Simulation summary

formula & space group & method & remark & total magnetic moment [μB/formula unit] \\
\hline
Ti4FeCo3 & P4/mmm & r2SCAN meta-GGA & doubtful & 2.66 \\
manganese nickel phosphide MnNiP & P-62m & r2SCAN meta-GGA & - & 0.00 \\
Bi2Sc3SbO12 & Cmmm & r²SCAN+rVV10 & - & 0.00 \\
vanadium tungsten silicide V5W5Si6 & Cm & r2SCAN meta-GGA & - & 0.00 \\
FeSi3 & P21/m & r2SCAN meta-GGA & - & 0.00 \\
lanthanum technetium nitride LaTcN2 & P4/mmm & r²SCAN+rVV10 & the magnetic order is undecided & 0.00 \\
silver nickel fluoride Ag2NiF5 & Pbam & r²SCAN+U & - & 3.00 \\
erbium aluminum nitride Er3AlN & Pm-3m & DFT (PBEsol) & other calculations of this phase find no net moment & 7.95 \\
manganese mercury chloride MnHgCl2 & C2/m & HISS & - & 0.00 \\
molybdenum boride MoB2 & P63/mmc & r2SCAN meta-GGA & - & 0.00 \\
In3AsSe3 & R3m & r2SCAN meta-GGA & - & 0.00 \\
titanium germanide Ti7Ge & C2/m & r2SCAN meta-GGA & - & 0.02 \\
intermetallic CoNi2RhAl4 & P4/mmm & DFT-LDA & - & 0.29 \\
intermetallic RuAg & P3m1 & DFT (PBEsol) & - & 0.11 \\
intermetallic Co2Cu & P-3m1 & DFT (PBE) & other calculations of this phase find no net moment & 3.13 \\
intermetallic Co5Cu & P-62m & r2SCAN meta-GGA & another spin order may be lower & 8.71 \\